We ran r2SCAN meta-GGA on intermetallic Co₄PdNi [Amm2] and found that its magnetic moment is 8.46 μB per formula unit.
We ran WC on SrPbZnReO₆ [I-4] (remark: another spin order may be lower) and found that its net moment is 0.98 μB per formula unit.
When the nickel germanide Ni₇Ge [Fm-3m] is calculated with DFT (PBEsol), the net magnetic moment is 2.52 μB/formula unit.
When Sr₂SnAsF₃ [P3m1] is calculated with rev-vdW-DF2, the magnetic moment is 0.00 μB/formula unit.
We ran r2SCAN meta-GGA on intermetallic Ba₃Ca₃InBi₂ [P-62m] and found that its magnetic moment is 0.95 μB per formula unit.
When TlSr₄BiCu₂O₁₀ [I4/mmm] is calculated with r2SCAN meta-GGA (remark: the magnetic order is undecided), the magnetic moment per formula unit is 0.89 μB.
When intermetallic Mg₂Nb [P4/nmm] is calculated with r2SCAN meta-GGA, the net magnetic moment is 0.00 μB per formula unit.
We ran r2SCAN meta-GGA on the scandium platinum boride ScPt₃B [P4mm] and found that its net moment per formula unit is 0.00 μB.
We ran r2SCAN+U on MnAsO4 [Cmmm] and found that its net moment is 0.00 μB per formula unit.
We ran r2SCAN meta-GGA on the terbium zirconium nitride Tb₆Zr₆N₁₁ [C2/m] (remark: 4f moments left out) and found that its magnetic moment is 0.00 μB/formula unit.
We ran vdW-DF2 on intermetallic MnAg₈Cu₂ [C2/m] (remark: another spin order may be lower) and found that its net moment per formula unit is 3.92 μB.
When the lithium cobalt oxide Li₃CoO₄ [Cmmm] is calculated with DFT-LDA (remark: not the ground state), the total magnetic moment per formula unit is 1.95 μB.